First-principles data

formula; symmetry; case; theory; result
Sc3Co2Ga9; Immm; -; r2SCAN+DMFT at 600 K with a fixed double counting; magnetic-ion character at the poorer band edge in DMFT, set to 0 if gapless or if a wide band determines the gap 0.00 %
manganese hafnium titanium nitride (MnHfTi4N5); P4/nmm; double counting: fixed, bands: pbesol, kelvin: 600; PBEsol+DMFT at 600 K with a fixed double counting; magnetic-ion character at the poorer band edge in DMFT, set to 0 if gapless or if a wide band determines the gap 0.00 %
lithium cobalt germanide (LiCo2Ge); Fm-3m; double counting: fixed, bands: r2scan, kelvin: 600; r2SCAN+DMFT at 600 K with a fixed double counting; magnetic-ion character at the poorer band edge in DMFT, set to 0 if gapless or if a wide band determines the gap 0.00 %
bismuth ruthenium oxide (BiRu2O6); P-31m; j: 0.31, double counting: following, bands: pbesol, kelvin: 600; PBEsol+DMFT at 600 K with J = 0.31 eV; magnetic-ion character at the poorer band edge in DMFT, set to 0 if gapless or if a wide band determines the gap 0.00 %
manganese aluminum nitride (MnAl3N4); Cm; double counting: following, kelvin: 600; PBEsol+DMFT at 600 K; magnetic-ion character at the poorer band edge in DMFT, set to 0 if gapless or if a wide band determines the gap 0.00 %
xifengite (Fe5Si3); -; double counting: fixed, bands: pbesol, kelvin: 600; PBEsol+DMFT at 600 K with a fixed double counting; magnetic-ion character at the poorer band edge in DMFT, set to 0 if gapless or if a wide band determines the gap 0.00 %
NiPd5Hg4; P4/m; -; r2SCAN+DMFT at 600 K with a fixed double counting; magnetic-ion character at the poorer band edge in DMFT, set to 0 if gapless or if a wide band determines the gap 0.00 %
Ta9W3Fe14 intermetallic; R3m; double counting: fixed, bands: pbesol, kelvin: 600; PBEsol+DMFT at 600 K with a fixed double counting; magnetic-ion character at the poorer band edge in DMFT, set to 0 if gapless or if a wide band determines the gap 0.00 %
V11As12; R-3; double counting: fixed, kelvin: 600; PBEsol+DMFT at 600 K with a fixed double counting; magnetic-ion character at the poorer band edge in DMFT, set to 0 if gapless or if a wide band determines the gap 0.00 %
FeIr3; I4/mmm; double counting: fixed, kelvin: 600; r2SCAN+DMFT at 600 K with a fixed double counting; magnetic-ion character at the poorer band edge in DMFT, set to 0 if gapless or if a wide band determines the gap 0.00 %
perovskite VSrO3; -; double counting: following, kelvin: 600; r2SCAN+DMFT at 600 K; magnetic-ion character at the poorer band edge in DMFT, set to 0 if gapless or if a wide band determines the gap 0.00 %
Ti2MnFe3 intermetallic; P63/mmc; -; r2SCAN+DMFT at 600 K with a fixed double counting; magnetic-ion character at the poorer band edge in DMFT, set to 0 if gapless or if a wide band determines the gap 0.00 %
Mn2ZnGa intermetallic; I4/mmm; -; r2SCAN+DMFT at 600 K with a fixed double counting; "magnetic-ion character at the poorer band edge in DMFT, set to 0 if gapless or if a wide band determines the gap 0.00 %; DMFT lasting moment m averaged over the Mn sites 2.94 Bohr magnetons"
zinc vanadium nitride (Zn3V2N5); Cmc21; double counting: following, bands: pbesol, kelvin: 600; PBEsol+DMFT at 600 K; magnetic-ion character at the poorer band edge in DMFT, set to 0 if gapless or if a wide band determines the gap 0.00 %
TiNb4Te8; P63/mmc; double counting: fixed, bands: r2scan, kelvin: 600; r2SCAN+DMFT at 600 K with a fixed double counting; magnetic-ion character at the poorer band edge in DMFT, set to 0 if gapless or if a wide band determines the gap 0.00 %
iron boride (Fe5B2); C2/c; double counting: fixed, bands: pbesol, kelvin: 600; PBEsol+DMFT at 600 K with a fixed double counting; magnetic-ion character at the poorer band edge in DMFT, set to 0 if gapless or if a wide band determines the gap 0.00 %
manganese cobalt germanide (Mn2CoGe); I-4m2; -; PBEsol+DMFT at 600 K with a fixed double counting; "magnetic-ion character at the poorer band edge in DMFT, set to 0 if gapless or if a wide band determines the gap 0.00 %; DMFT lasting moment m averaged over the Mn sites 2.55 Bohr magnetons"
manganese iron nitride (MnFeN2); P-4m2; double counting: fixed, bands: r2scan, kelvin: 600; r2SCAN+DMFT at 600 K with a fixed double counting; magnetic-ion character at the poorer band edge in DMFT, set to 0 if gapless or if a wide band determines the gap 0.00 %
manganese cobalt nickel silicide (MnCoNi2Si2); P-3m1; double counting: fixed, kelvin: 600; r2SCAN+DMFT at 600 K with a fixed double counting; magnetic-ion character at the poorer band edge in DMFT, set to 0 if gapless or if a wide band determines the gap 0.00 %
epsilon-Fe2N; P-31m; -; PBEsol+DMFT at 600 K; magnetic-ion character at the poorer band edge in DMFT, set to 0 if gapless or if a wide band determines the gap 0.00 %
CrCu13Ge3S16; P-43n; -; r2SCAN+DMFT at 600 K with a fixed double counting; magnetic-ion character at the poorer band edge in DMFT, set to 0 if gapless or if a wide band determines the gap 0.00 %
scandium titanium vanadium nitride (ScTiVN3); Imm2; double counting: fixed, bands: r2scan, kelvin: 600; r2SCAN+DMFT at 600 K with a fixed double counting; magnetic-ion character at the poorer band edge in DMFT, set to 0 if gapless or if a wide band determines the gap 0.00 %
VAlSiBO6; P21/c; double counting: following, bands: r2scan, kelvin: 600; r2SCAN+DMFT at 600 K; magnetic-ion character at the poorer band edge in DMFT, set to 0 if gapless or if a wide band determines the gap 90 %
lithium copper oxide (Li3Cu2O4); C2/m; -; PBEsol+DMFT at 600 K; magnetic-ion character at the poorer band edge in DMFT, set to 0 if gapless or if a wide band determines the gap 0.00 %
cobalt tin boride (Co10SnB3); Fm-3m; -; PBEsol+DMFT at 600 K with a fixed double counting; "magnetic-ion character at the poorer band edge in DMFT, set to 0 if gapless or if a wide band determines the gap 0.00 %; DMFT lasting moment m averaged over the Co sites 0.49 Bohr magnetons"
Ti15CrCu8O4; R-3m; double counting: fixed, bands: pbesol, kelvin: 600; PBEsol+DMFT at 600 K with a fixed double counting; magnetic-ion character at the poorer band edge in DMFT, set to 0 if gapless or if a wide band determines the gap 0.00 %
Ti3FeLa2Sr2SiN7; P21/m; double counting: fixed, bands: pbesol, kelvin: 600; PBEsol+DMFT at 600 K with a fixed double counting; magnetic-ion character at the poorer band edge in DMFT, set to 0 if gapless or if a wide band determines the gap 0.00 %
CuAl2-type FeGe2; -; j: 0.41, double counting: fixed, bands: pbesol, kelvin: 600; PBEsol+DMFT at 600 K with J = 0.41 eV and a fixed double counting; magnetic-ion character at the poorer band edge in DMFT, set to 0 if gapless or if a wide band determines the gap 0.00 %
lutetium manganese boride (LuMnB2); Pnma; double counting: fixed, bands: r2scan, kelvin: 600; r2SCAN+DMFT at 600 K with a fixed double counting; magnetic-ion character at the poorer band edge in DMFT, set to 0 if gapless or if a wide band determines the gap 0.00 %
Mn3CoB4; Pm; j: 0.38, double counting: fixed, bands: pbesol, kelvin: 600; PBEsol+DMFT at 600 K with J = 0.38 eV and a fixed double counting; magnetic-ion character at the poorer band edge in DMFT, set to 0 if gapless or if a wide band determines the gap 0.00 %
FeIr4 intermetallic; I4/m; j: 0.62, double counting: fixed, bands: pbesol, kelvin: 600; PBEsol+DMFT at 600 K with J = 0.62 eV and a fixed double counting; magnetic-ion character at the poorer band edge in DMFT, set to 0 if gapless or if a wide band determines the gap 0.00 %
scandium vanadium nitride (Sc2VN3); C2/m; double counting: fixed, bands: pbesol, kelvin: 600; PBEsol+DMFT at 600 K with a fixed double counting; magnetic-ion character at the poorer band edge in DMFT, set to 0 if gapless or if a wide band determines the gap 0.00 %